Calculations on Rh4TiAl5 in P4/mmm with PBEsol yield a unit cell volume of 136.9 Å³ and a number of atoms in the cell of 10.
With PBEsol, we obtain for ZrSi3Ge4 in P3m1 a unit cell volume (8 atoms) of 184.1 Å³.